Within r²SCAN, ReTcB4 (P-6m2) is found to have a volumetric mass density of 10.04 g/cm^3, an energy relative to competing phases of -2 meV/atom, a crystal binding energy relative to isolated atoms of 6.90 eV atom⁻¹ and a D(EF) of 0.20 per eV per atom.